Calculated properties

rhombohedral Fe3Al13 in R3c, no. 161 by r2SCAN → volume 14 Å³/atom
Th5Sc3 in P4/mmm by r2SCAN → volume 30 Å³/atom